{"compound": "orthorhombic HfTa2Nb5", "space_group": "#65", "method": "DFT-r2SCAN", "calculated density [g/cm3]": 11.28, "decomposition energy (negative if stable) [meV per atom]": 45, "cohesive energy [eV atom⁻¹]": 6.76, "DOS(E_F) [per eV per atom]": 1.35}
{"compound": "rhombohedral GaNbO2", "space_group": "#160", "method": "DFT-r2SCAN", "calculated density [g/cm3]": 6.02, "decomposition energy (negative if stable) [meV per atom]": 149, "cohesive energy [eV atom⁻¹]": 5.69, "DOS(E_F) [per eV per atom]": 0.28}
{"compound": "KIn2Sn3", "space_group": "P-3m1", "method": "r2SCAN+rVV10", "calculated density [g/cm3]": 5.81, "decomposition energy (negative if stable) [meV per atom]": 128, "cohesive energy [eV atom⁻¹]": 2.85, "DOS(E_F) [per eV per atom]": 0.44}
{"compound": "non-crystalline Zn0.64Sn0.31Ga0.05Ox", "method": "r2SCAN+rVV10", "remark": "a learned potential made the glass", "mass density (ρ) [g/cm3]": 6.11}
{"compound": "non-crystalline aluminum silicon oxynitride (Al0.51Si0.49O0.928N0.545)", "method": "r2SCAN+rVV10", "remark": "a learned potential made the glass", "mass density (ρ) [g/cm3]": 2.937, "elastic modulus [GPa]": 163.546, "average cation coordination number": 4.191, "average bond length d_avg [angstrom]": 1.766, "formation energy per atom [eV atom⁻¹]": -2.309}
{"compound": "rhombohedral Ni3NbO6", "space_group": "#148", "method": "r2SCAN+U", "calculated density [g/cm3]": 5.94, "decomposition energy (negative if stable) [meV per atom]": 47}
{"compound": "monoclinic Sr3Al2As4", "space_group": "#15", "expt.": "density = 4.259 g/cm³ (monoclinic, 200 K, from X-ray cell)", "method": "r2SCAN+rVV10", "calculated density [g/cm3]": 4.27, "decomposition energy (negative if stable) [meV per atom]": -42, "cohesive energy [eV atom⁻¹]": 4.01}
{"compound": "orthorhombic Ba2InO", "space_group": "#63", "method": "r2SCAN+rVV10", "remark": "elastically unstable", "calculated density [g/cm3]": 5.86}
{"compound": "a-Fe0.66Co0.14P0.1W0.1", "method": "DFT-r2SCAN", "remark": "a learned potential made the glass; some cells are partly ordered", "mass density (ρ) [g/cm3]": 9.10}
{"compound": "LiTi2TaN4", "space_group": "Pmma", "method": "DFT-r2SCAN", "calculated density [g/cm3]": 7.41, "decomposition energy (negative if stable) [meV per atom]": 28, "cohesive energy [eV atom⁻¹]": 6.35, "DOS(E_F) [per eV per atom]": 0.23}
{"compound": "a-Ti0.49Nb0.29Si0.13Zr0.09", "method": "DFT-r2SCAN", "remark": "a learned potential made the glass", "mass density (ρ) [g/cm3]": 5.877, "CN_avg": 12.237, "average bond length d_avg [angstrom]": 2.933, "formation energy per atom [eV atom⁻¹]": -0.108}
{"compound": "tetragonal Rb2NbBr2Cl4", "space_group": "#139", "method": "r2SCAN+rVV10", "calculated density [g/cm3]": 3.58}